DFT results

At the HSE06 + spin-orbit coupling level, HgCdTe2 in #122 shows a S_undoped(300 K) with DOS scattering of -775 μV K⁻¹, a S_undoped(600 K) with DOS scattering of -375 μV K⁻¹ and a S_undoped(900 K) with DOS scattering of -245 μV K⁻¹.

At the DFT-r2SCAN level, the (001) surface plane of Bi2O2Se (bismuth oxyselenide) in #15 (slab thickness = 11.5 Å) shows a computed min. direct gap of 2.088 eV.

According to DFT-r2SCAN, Nb2Pd3Se8 in #55 (300 K) has a cubic anharmonic force as a percentage of the harmonic force at classical thermal displacements of 17, a Γ_4ph as a percentage of Γ_total for heat-carrying phonons of 7 and a percentage contribution of tunneling to thermal conductivity of 1.

According to DFT-r2SCAN, W6Mo3Cr in P21/m has a W 5d projected DOS at the Fermi level (states/eV per W atom) of 0.30, a Mo 4d projected DOS at the Fermi level (states/eV per Mo atom) of 0.50 and a Cr 3d projected DOS at the Fermi level (states/eV per Cr atom) of 0.80.

At the DFT-r2SCAN level, BiOF in I-4 shows a density of 8.36 g/cc and an E_coh of 3.85 eV per atom. As measured, BiOF (E0_1 type, P4/nmm) has a density of 9.1 g/cm³.

According to DFT-r2SCAN, Np(SeO3)2 in P21/c has an elastic constant C46 of 7.3 GPa.

According to DFT-r2SCAN, LiBaGe2 in #62 has a maximum ρλ over the transport axes of 354 ×10⁻¹⁶ Ω m².

At the DFT-r2SCAN level, Mg2Ag3In in #65 shows an Ag 4d projected DOS at the Fermi level (states/eV per Ag atom) of 0.027, an In 5s projected DOS at the Fermi level (states/eV per In atom) of 0.080 and an In 5p projected DOS at the Fermi level (states/eV per In atom) of 0.40.

At the r²SCAN+U+rVV10 level, LiFe2Br6 in C2/c shows a density-of-states mass of conduction electrons of 23 m_0, an effective density of states in the conduction band at room temperature of 2.8e+21 per cm³, a separation between the lowest conduction band and the next one of the same spin of 0.96 eV, a hole eff. mass of 21 m_0, a hole DOS mass m_dh of 12 m_0 and a hole effective density of states (Nv) at room temperature of 1e+21 per cm³.

According to DFT-r2SCAN, X1-holmium monosilicate (300 K) has a frequency at 50% cumulative lattice thermal conductivity for 100 nm grains of 66 cm⁻¹ and a frequency at 90% cumulative lattice thermal conductivity for 100 nm grains of 281 cm⁻¹.

According to DFT-r2SCAN, the (10-11) surface plane of Ir3S8 in #148 (outermost layer 2 S, subsurface Ir) has a work function Φ of 5.5 eV.

According to DFT-r2SCAN, Ca2Rh2Ga3Sn in #8 has an absorption cross section per particle volume (C_abs/V) for a small sphere immersed in water, 400 to 700 nm of 24 μm²/μm³ and an absorption cross section per particle volume (C_abs/V) for a small sphere immersed in water, 700 to 1350 nm of 5.6 μm²/μm³.

At the r²SCAN+rVV10 level, Sb2S3 (antimony trisulfide) in #12 shows a vibrational contribution to the free energy at 50 K of 31 meV atom⁻¹, a vibrational contribution to the free energy at 100 K of 26 meV atom⁻¹, a vibrational contribution to the free energy at 200 K of 4 meV atom⁻¹, a vibrational contribution to the free energy at 298 K of -28 meV atom⁻¹, a vibrational contribution to the free energy at 600 K of -168 meV atom⁻¹ and a vibrational contribution to the free energy at 1000 K of -414 meV atom⁻¹.

At the r²SCAN+U level, Fe5Sn(PO4)6 in #146 shows a ⟨q_Bader⟩(Fe) of 1.96 e, a ⟨q_Bader⟩(Sn) of 2.75 e, a ⟨q_Bader⟩(P) of 3.90 e and a ⟨q_Bader⟩(O) of -1.50 e.

At the r²SCAN+rVV10 level, C16H8F4I2N2O2 in #2 shows a valence-band separation E_v1 − E_v2 of 0.55 eV.

At the DFT-r2SCAN level, PdCu5Au6 in #65 shows a mean ε2 over 800–2500 nm (interband only, no Drude term) of 18.

At the DFT (LDA) level, RhPdAs in #129 ([100] axis strained uniaxially by +1.6%) shows an electronic DOS in a window of about ±0.2 eV centered on the Fermi energy of 0.144 states/eV per atom, an elastic strain energy of 1.732 meV atom⁻¹ and a uniaxial stress (+ tensile, − compressive) of 2.387 GPa.

At the DFT-PBEsol level, Ti2WIn in P4/mmm (remark: without LO-TO splitting) shows a maximum zone-center phonon frequency (no LO-TO splitting) of 289 cm⁻¹.

According to DFT-r2SCAN, La3Mg2Ag4 in #12 has an ε_2^inter(3 eV) of 6.3 and an ε_2^inter(5 eV) of 4.9.

At the DFT-PBEsol level, chalcopyrite lithium gallium telluride in #122 shows a hole effective mass m_h* harmonically averaged over directions of 0.332 m_0.

At the DFT-r2SCAN level, Zn2Mo3O8 in #186 shows a Fröhlich coupling constant α_h of 5.4.

At the HSE12s level, Zr2Rh3Si in #166 shows an electronic DOS in a window of about ±0.4 eV centered on the Fermi energy of 0.475 states/eV per atom.

According to DFT-r2SCAN, pyrochlore indium germanate (under biaxial strain of +1.5% in the (111) plane) has a conduction-band effective mass of 0.21 m_0.

According to B3PW91, RbPbBi in #186 (using the RbSnBi cell parameters) has a computed band-gap energy of 0.7 eV.

According to DFT-r2SCAN, neptunium-237 Mössbauer spectra of RbIn2NpI6 in #146 has a Np isomer shift relative to NpAl2 of 29 mm/s.

At the DFT-PBEsol level, MgCu2Te2 in R-3m shows a hole effective mass m_h* harmonically averaged over directions of 0.332 m_0, an elastic tensor component C11 of 95.96 GPa, an elastic tensor component C12 of 44.21 GPa, an elastic tensor component C13 of 36.56 GPa and an elastic tensor component C33 of 140.8 GPa.

At the WC level, a neutral Ga-on-P antisite (next to 4 Ga) in InGa2Al3P6 in P3m1 (48-atom cell) (remark: doubtful) shows a total spin magnetic moment of the cell of 0.000 Bohr magnetons.

At the DFT-r2SCAN level, the (215) surface plane of Ti2Mo2Ru in #139 shows a surface energy γ of 3.0 J/m^2.

At the DFT-r2SCAN level, Sr3Ir2In3 in #12 shows a reflectance at a wavelength of 450 nm of 44 %, a reflectance at a wavelength of 550 nm of 47 %, a reflectance at a wavelength of 633 nm of 53 % and a reflectance at a wavelength of 650 nm of 54 %.

At the DFT-r2SCAN level, the Ge (100)/PtSn4 interface shows a specific interfacial energy of 0.62 J/m^2.

At the r²SCAN+U level, Ni3(AsO4)2 in P-1 (at 300 K) shows a median mean free path of heat carriers of 18 nm, a median phonon group velocity (heat-carrying modes) of 3.3 km s⁻¹ and a κ-weighted median phonon relaxation time of 4.7 ps.

According to DFT-r2SCAN, Zr(AsO4)F in #12 (300 K) has a median mean free path of heat carriers of 23 nm, a median phonon group velocity (heat-carrying modes) of 3.3 km s⁻¹ and a κ-weighted median phonon relaxation time of 5.7 ps.